Simulation summary

We ran MACE-MPA-0+D3(BJ) (machine-learned potential) on B1 MgSe and found that its cell volume V (8 atoms) is 159.1 Å³ and its volume per atom is 19.88 Å³.

We ran r2SCAN+U on Ca3V17O20 (space group R-3m, no. 166) and found that its cell volume V (hexagonal axes) is 1261 Å³, its number of formula units Z is 3 and its volume per atom is 10.51 Å³.

We ran DFT-PBEsol on orthorhombic perovskite NaZnF3 and found that its cell volume V is 234.3 Å³ and its number of atoms in the cell is 20.

We ran DFT-PBEsol on GaAlSe3 (space group Imma, no. 74) and found that its cell volume V is 427.1 Å³, its number of formula units Z is 4 and its volume per atom is 21.35 Å³.

When Fe7Mn (space group Cmmm) is calculated with DFT-PBE, the cell volume V (Z = 2) is 180.8 Å³ and the volume per atom is 11.30 Å³.

We ran DFT (LDA) on LaY2C3O9F3 (space group Amm2) and found that its cell volume V is 390.7 Å³ and its number of formula units Z is 2.

We ran DFT-r2SCAN on omega-Ta (space group P6/mmm) and found that its cell volume V (3 atoms) is 55.16 Å³ and its volume per atom is 18.39 Å³.

We ran HSEsol on ZnSc2S4 (space group Fd-3m, no. 227) and found that its cell volume V (Z = 8) is 1129 Å³.

We ran DFT-r2SCAN on orthorhombic-I ZrO2 (space group Pbca, no. 61) and found that its cell volume V (Z = 8) is 283.4 Å³.

When Na4Li2FeO4 (space group P42/nmc, no. 137) is calculated with PBE+U, the cell volume V (22 atoms) is 269.5 Å³.

When CaIrSi3 (space group I4mm, no. 107) is calculated with HSE12s, the cell volume V (10 atoms) is 171.5 Å³ and the volume per atom is 17.15 Å³.

When TiCo4Cu (space group F-43m, no. 216) is calculated with PET-OMat-S (machine-learned potential), the cell volume V is 288.8 Å³ and the number of atoms in the cell is 24.